Computed values

Task: estimate the derived from r2SCAN and from the RPA on formation and cohesion (on r2SCAN's orbitals) result for orthorhombic NiGe (Pnma).
Answer: excess of the RPA's formation energy over the functional's 0.023 eV per atom